Calculated properties

- CuNiRh6 (C2/m, #12): LDA magnetic moment 0.11 μB per atom
- Mg2Te6Tl3U (C2/m, #12): r²SCAN+rVV10 magnetic moment 0.00 μB per atom
- Na6VO4(O2)2 (P21/m): r²SCAN (remark: the magnetic order is undecided) magnetic moment 0.07 μB per atom
- Ga3Na3Se8Si (P-1, #2): r²SCAN+rVV10 magnetic moment 0.00 μB per atom
- NiS4Ta2 (P-3m1, #164): r²SCAN+rVV10 magnetic moment 0.00 μB per atom
- GeMnNi (P6_3/mmc, #194), spins up-up-down-down: HSE magnetic moment 0.00 μB per atom
- Ag2GeS2Se2Zn (Pmn2_1, #31): r²SCAN magnetic moment 0.00 μB per atom
- Co5Ir3 (Cmmm, #65): r²SCAN magnetic moment 1.57 μB per atom
- CrZn8 (I4/mmm, #139): r²SCAN magnetic moment 0.40 μB per atom
- AmBr2 (P2_1/c, #14): BLYP+U magnetic moment 2.33 μB per atom
- Ag2AuS4Ta (Pmn2_1, #31): r²SCAN+rVV10 magnetic moment 0.00 μB per atom
- HgMn3Se3Te (P3m1, #156), spins ferromagnetic: r²SCAN magnetic moment 1.88 μB per atom